Computed values

When conduction electrons in Ge<sub>2</sub>Se<sub>3</sub>S (Cm) is calculated with r2SCAN with spin–orbit coupling, the S (600 K, doping 1e+18 cm⁻³) is -503 μV/K, the S (600 K, doping 1e+19 cm⁻³) is -307 μV/K, the S (600 K, doping 1e+20 cm⁻³) is -132 μV/K and the S (600 K, doping 1e+21 cm⁻³) is -55 μV/K.
When valence-band holes in Cu<sub>3</sub>Ba<sub>2</sub>P<sub>4</sub> (Ibam) is calculated with r2SCAN with spin–orbit coupling (remark: The undoped crystal's own electrons and holes change the coefficient by 10 μV/K or more up to 10²¹ per cm³ at 300 K, up to 10²¹ at 600 K and up to 10²¹ at 900 K, and the second set's often at heavier doping and lower temperature too. Those values, of which some even have their sign reversed, hang on the overlap, and on giving electrons and holes the same relaxation time. r2SCAN can close a real gap. HSE06 gives these bands no gap), the S (600 K, doping 1e+18 cm⁻³) is 0 μV/K, the S (600 K, doping 1e+19 cm⁻³) is 0 μV/K, the S (600 K, doping 1e+20 cm⁻³) is -1 μV/K and the S (600 K, doping 1e+21 cm⁻³) is -12 μV/K.
We ran r2SCAN with spin–orbit coupling on conduction electrons in PtS<sub>2</sub> (R-3m) (remark: The undoped crystal's own electrons and holes change the coefficient by 10 μV/K or more up to 10¹⁸ per cm³ at 900 K, and the second set's often at heavier doping and lower temperature too. Those values hang on the gap, and on giving electrons and holes the same relaxation time. r2SCAN usually makes a gap too narrow. HSE06 gives these bands a gap of 1.77 eV) and found that its S (600 K, doping 1e+18 cm⁻³) is -699 μV/K, its S (600 K, doping 1e+19 cm⁻³) is -501 μV/K, its S (600 K, doping 1e+20 cm⁻³) is -307 μV/K and its S (600 K, doping 1e+21 cm⁻³) is -137 μV/K.
We ran HSE06 with spin–orbit coupling on valence-band holes in SnHgCu<sub>2</sub>Se<sub>2</sub>S<sub>2</sub> (Fmm2) and found that its S (600 K, doping 1e+18 cm⁻³) is 589 μV/K, its S (600 K, doping 1e+19 cm⁻³) is 445 μV/K, its S (600 K, doping 1e+20 cm⁻³) is 258 μV/K and its S (600 K, doping 1e+21 cm⁻³) is 108 μV/K.
We ran HSE06 with spin–orbit coupling on valence-band holes in CaB<sub>2</sub>F<sub>8</sub> (C2/m) (remark: The holes are so heavy that they may hop rather than move in bands, which the calculation assumes) and found that its S (600 K, doping 1e+18 cm⁻³) is 879 μV/K, its S (600 K, doping 1e+19 cm⁻³) is 680 μV/K, its S (600 K, doping 1e+20 cm⁻³) is 482 μV/K and its S (600 K, doping 1e+21 cm⁻³) is 284 μV/K.
When valence-band holes in Ag<sub>2</sub>SiTe<sub>3</sub> (Cmc2<sub>1</sub>) is calculated with HSE06 with spin–orbit coupling, the S (600 K, doping 1e+18 cm⁻³) is 556 μV/K, the S (600 K, doping 1e+19 cm⁻³) is 363 μV/K, the S (600 K, doping 1e+20 cm⁻³) is 199 μV/K and the S (600 K, doping 1e+21 cm⁻³) is 76 μV/K.
When conduction electrons in TiAgLaO<sub>4</sub> (P4/nmm) is calculated with HSE06 with spin–orbit coupling, the S (600 K, doping 1e+18 cm⁻³) is -551 μV/K, the S (600 K, doping 1e+19 cm⁻³) is -354 μV/K and the S (600 K, doping 1e+20 cm⁻³) is -164 μV/K.
When valence-band holes in Ag<sub>2</sub>SiTe<sub>2</sub>Se (Cmc2<sub>1</sub>) is calculated with r2SCAN with spin–orbit coupling (remark: The undoped crystal's own electrons and holes change the coefficient by 10 μV/K or more up to 10¹⁸ per cm³ at 600 K and up to 10¹⁹ at 900 K, and the second set's often at heavier doping and lower temperature too. Those values hang on the gap, and on giving electrons and holes the same relaxation time. r2SCAN usually makes a gap too narrow. HSE06 gives these bands a gap of 1.03 eV), the S (600 K, doping 1e+18 cm⁻³) is 576 μV/K, the S (600 K, doping 1e+19 cm⁻³) is 398 μV/K, the S (600 K, doping 1e+20 cm⁻³) is 211 μV/K and the S (600 K, doping 1e+21 cm⁻³) is 86 μV/K.
When conduction electrons in ZnMgS<sub>2</sub> (Pmc2<sub>1</sub>) is calculated with r2SCAN with spin–orbit coupling, the S (600 K, doping 1e+18 cm⁻³) is -405 μV/K, the S (600 K, doping 1e+19 cm⁻³) is -214 μV/K and the S (600 K, doping 1e+20 cm⁻³) is -72 μV/K.
When valence-band holes in anti-Ruddlesden-Popper Bi<sub>2</sub>Ba<sub>4</sub>O is calculated with r2SCAN with spin–orbit coupling (remark: The undoped crystal's own electrons and holes change the coefficient by 10 μV/K or more up to 10¹⁸ per cm³ at 600 K and up to 10¹⁹ at 900 K, and the second set's often at heavier doping and lower temperature too. Those values hang on the gap, and on giving electrons and holes the same relaxation time. r2SCAN usually makes a gap too narrow. HSE06 gives these bands a gap of 0.48 eV), the S (600 K, doping 1e+18 cm⁻³) is 328 μV/K, the S (600 K, doping 1e+19 cm⁻³) is 254 μV/K, the S (600 K, doping 1e+20 cm⁻³) is 97 μV/K and the S (600 K, doping 1e+21 cm⁻³) is 43 μV/K.
We ran r2SCAN with spin–orbit coupling on valence-band holes in CdCu<sub>2</sub>SiTe<sub>2</sub>S<sub>2</sub> (Fmm2) (remark: The undoped crystal's own electrons and holes change the coefficient by 10 μV/K or more up to 10¹⁸ per cm³ at 600 K and up to 10¹⁹ at 900 K, and the second set's often at heavier doping and lower temperature too. Those values, of which some even have their sign reversed, hang on the gap, and on giving electrons and holes the same relaxation time. r2SCAN usually makes a gap too narrow. HSE06 gives these bands a gap of 1.14 eV) and found that its S (600 K, doping 1e+18 cm⁻³) is 631 μV/K, its S (600 K, doping 1e+19 cm⁻³) is 477 μV/K, its S (600 K, doping 1e+20 cm⁻³) is 286 μV/K and its S (600 K, doping 1e+21 cm⁻³) is 118 μV/K.
When electrons in NaBa3TaO6 (R-3c) is calculated with r2SCAN with spin–orbit coupling, the S (600 K, doping 1e+18 cm⁻³) is -682 μV/K, the S (600 K, doping 1e+19 cm⁻³) is -484 μV/K, the S (600 K, doping 1e+20 cm⁻³) is -288 μV/K and the S (600 K, doping 1e+21 cm⁻³) is -104 μV/K.
When valence-band holes in GaSr<sub>2</sub>BaO<sub>4</sub>F (I4/mcm) is calculated with r2SCAN with spin–orbit coupling, the S (600 K, doping 1e+18 cm⁻³) is 784 μV/K, the S (600 K, doping 1e+19 cm⁻³) is 586 μV/K, the S (600 K, doping 1e+20 cm⁻³) is 388 μV/K and the S (600 K, doping 1e+21 cm⁻³) is 192 μV/K.
When valence-band holes in CoP<sub>3</sub> (Im-3) is calculated with HSE06 with spin–orbit coupling, the S (600 K, doping 1e+18 cm⁻³) is 96 μV/K, the S (600 K, doping 1e+19 cm⁻³) is 153 μV/K and the S (600 K, doping 1e+20 cm⁻³) is 54 μV/K.
We ran r2SCAN with spin–orbit coupling on electrons in Ba8Bi4OF2 (I4/mmm) (remark: The undoped crystal's own electrons and holes change the coefficient by 10 μV/K or more up to 10¹⁹ per cm³ at 300 K, up to 10²⁰ at 600 K and up to 10²⁰ at 900 K, and the second set's often at heavier doping and lower temperature too. Those values, of which some even have their sign reversed, hang on the gap, and on giving electrons and holes the same relaxation time. r2SCAN usually makes a gap too narrow. HSE06 gives these bands a gap of 0.38 eV) and found that its S (600 K, doping 1e+18 cm⁻³) is 54 μV/K, its S (600 K, doping 1e+19 cm⁻³) is 16 μV/K and its S (600 K, doping 1e+20 cm⁻³) is -95 μV/K.
We ran r2SCAN with spin–orbit coupling on holes in Zn3BeO4 (Pmn21) and found that its S (600 K, doping 1e+18 cm⁻³) is 730 μV/K, its S (600 K, doping 1e+19 cm⁻³) is 532 μV/K, its S (600 K, doping 1e+20 cm⁻³) is 340 μV/K and its S (600 K, doping 1e+21 cm⁻³) is 174 μV/K.
When conduction electrons in Ta<sub>2</sub>Sr<sub>2</sub>O<sub>7</sub> (Cmc2<sub>1</sub>) is calculated with r2SCAN with spin–orbit coupling, the S (600 K, doping 1e+18 cm⁻³) is -592 μV/K, the S (600 K, doping 1e+19 cm⁻³) is -394 μV/K, the S (600 K, doping 1e+20 cm⁻³) is -204 μV/K and the S (600 K, doping 1e+21 cm⁻³) is -80 μV/K.
We ran r2SCAN with spin–orbit coupling on valence-band holes in PtCs<sub>2</sub>Cl<sub>4</sub> (P4/mmm) (remark: The holes are so heavy that they may hop rather than move in bands, which the calculation assumes) and found that its S (600 K, doping 1e+18 cm⁻³) is 762 μV/K, its S (600 K, doping 1e+19 cm⁻³) is 564 μV/K, its S (600 K, doping 1e+20 cm⁻³) is 366 μV/K and its S (600 K, doping 1e+21 cm⁻³) is 175 μV/K.
We ran r2SCAN with spin–orbit coupling on electrons in Sr2ZnMoO6 (Fm-3m) and found that its S (600 K, doping 1e+18 cm⁻³) is -772 μV/K, its S (600 K, doping 1e+19 cm⁻³) is -574 μV/K, its S (600 K, doping 1e+20 cm⁻³) is -376 μV/K and its S (600 K, doping 1e+21 cm⁻³) is -186 μV/K.
When conduction electrons in UNa<sub>2</sub>TeO<sub>7</sub> (Ama2) is calculated with HSE06 with spin–orbit coupling (remark: The electrons are so heavy that they may hop rather than move in bands, which the calculation assumes), the S (600 K, doping 1e+18 cm⁻³) is -788 μV/K, the S (600 K, doping 1e+19 cm⁻³) is -589 μV/K, the S (600 K, doping 1e+20 cm⁻³) is -390 μV/K and the S (600 K, doping 1e+21 cm⁻³) is -189 μV/K.
When valence-band holes in ZrCa<sub>2</sub>O<sub>4</sub> (Pbam) is calculated with HSE06 with spin–orbit coupling, the S (600 K, doping 1e+18 cm⁻³) is 780 μV/K, the S (600 K, doping 1e+19 cm⁻³) is 581 μV/K, the S (600 K, doping 1e+20 cm⁻³) is 384 μV/K and the S (600 K, doping 1e+21 cm⁻³) is 191 μV/K.
We ran HSE06 with spin–orbit coupling on valence-band holes in Al<sub>3</sub>LiCs<sub>2</sub>F<sub>12</sub> (R-3m) (remark: The holes are so heavy that they may hop rather than move in bands, which the calculation assumes) and found that its S (600 K, doping 1e+18 cm⁻³) is 902 μV/K, its S (600 K, doping 1e+19 cm⁻³) is 703 μV/K, its S (600 K, doping 1e+20 cm⁻³) is 505 μV/K and its S (600 K, doping 1e+21 cm⁻³) is 307 μV/K.
When holes in Li3BO3 (P21/c) is calculated with r2SCAN with spin–orbit coupling, the S (600 K, doping 1e+18 cm⁻³) is 777 μV/K, the S (600 K, doping 1e+19 cm⁻³) is 579 μV/K, the S (600 K, doping 1e+20 cm⁻³) is 381 μV/K and the S (600 K, doping 1e+21 cm⁻³) is 186 μV/K.
We ran r2SCAN with spin–orbit coupling on electrons in La2ZnO4 (Pnma) and found that its S (600 K, doping 1e+18 cm⁻³) is -520 μV/K, its S (600 K, doping 1e+19 cm⁻³) is -324 μV/K and its S (600 K, doping 1e+20 cm⁻³) is -146 μV/K.